formula, symmetry, method, remark, result
La2Ir4AlSi3, P-4m2, r²SCAN, -, (ρλ)_max (worst transport axis) 25.4 ×10⁻¹⁶ Ω m²
triclinic KC6O3NH2Cl2, P-1, r2SCAN with spin–orbit coupling, -, Seebeck coefficient α at 900 K without doping 772 μV/K
trigonal indium tin chromium chloride InSnCrCl6, P3, r2SCAN+rVV10, -, theoretical electronic band gap 1.88 eV
orthorhombic Nb2Te3O11, P2_12_12, r²SCAN, -, formation energy relative to the convex hull 0.0 meV atom⁻¹; energy of cohesion 5.05 eV/atom; density 4.99 g/cm3; E_form (SOC) -1.857 eV/atom
orthorhombic Zr-Co-Au compound Zr7Co2Au2, Imm2, r²SCAN, -, width of the energy range where the principal components of Re ε differ in sign 0.00 eV; average interband dielectric loss factor ε″ over the 800–2500 nm band 48
NiSi2(110) on WO3(001), -, r2SCAN+rVV10, this method failed a lab check: work of separation, work of separation per unit area 1.17 J/m^2
tetragonal Zr4Cu2Si5S3, P4mm, r2SCAN+rVV10, -, density 5.37 g/cm3; energy relative to the most stable decomposition products 110 meV atom⁻¹; energy of cohesion 5.65 eV/atom; DOS at EF 0.20 per eV per atom
B3AsO6, C2, r2SCAN shifted to the HSE06 gap, -, refractive index in the long-wavelength limit 1.73; electronic contribution to the dielectric constant 3.00; n at 589 nm 1.75; long-wavelength birefringence 0.187; birefringence value (Δn) at λ = 589 nm 0.202; reciprocal dispersive power 48
cubic aluminum niobium oxide AlNbO4, F-43m, r²SCAN, -, lowest optical phonon frequency at Γ (imaginary shown as negative) 43.21 cm-1; average ε∞ 2.224; directionally averaged long-wavelength refractive index 1.491; refractive index difference ne − no 0.000
cubic titanium copper oxide Ti3Cu2O, P4_132, r²SCAN, -, total magnetic moment per atom 0.00 μB per atom
monoclinic Bi3O4Cl, C2/c, r²SCAN, -, CBM effective mass 0.38 m_e
tetragonal silver cadmium aluminum sulfide AgCd2AlS4, I-42m, PET-OMat-S+D3(BJ) (machine-learned potential), -, lowest optical phonon frequency at Γ (imaginary shown as negative) 35.29 cm-1